Simulation summary

Q: What does DFT-r2SCAN give for B13C2 (space group R-3m)?
A: The Tc (μ* = 0.10) is 35 K and the Tc (μ* = 0.16) is 20 K.

Q: What does DFT-r2SCAN give for Hf3C2N (space group P-3m1)?
A: The Tc (μ* = 0.10) is 0.00 K and the Tc (μ* = 0.16) is 0.00 K.

Task: estimate the DFT-r2SCAN result for CuS2 (space group Pnnm).
Answer: Tc (μ* = 0.10) 1.0 K and Tc (μ* = 0.16) 0.17 K

Q: What does PBEsol+SOC give for ZrHf2C2 (space group R-3m)?
A: The Tc (μ* = 0.10) is 0.00 K and the Tc (μ* = 0.16) is 0.00 K.

Task: estimate the PBEsol+SOC result for SnZrNi2 (space group Fm-3m).
Answer: Tc (μ* = 0.10) 3.5 K and Tc (μ* = 0.16) 1.9 K

Task: estimate the DFT-r2SCAN result for orthorhombic NbCaO3.
Answer: Tc (μ* = 0.10) 0.55 K and Tc (μ* = 0.16) 0.00 K

Task: estimate the PBEsol+SOC result for TaTi7C8 (space group Fm-3m).
Answer: Tc (μ* = 0.10) 0.17 K and Tc (μ* = 0.16) 0.00 K